DFT results

formula	symmetry	method	result
Be1 Cl6 Na4	Cc	HSE06	calculated smallest direct gap 6.53 eV; calculated E_g (with SOC) 6.52 eV
FeWO4 (iron tungstate)	Cmmm	HSE06	calculated smallest direct gap 1.01 eV